CsRb3Pd2H8 in P-4
functional: HSE06
remark: doubtful: it includes the strain energy of another functional's geometry
energy of mixing from Cs2PdH4 and Rb2PdH4 in the P42/mnm structure: 2.668 meV/atom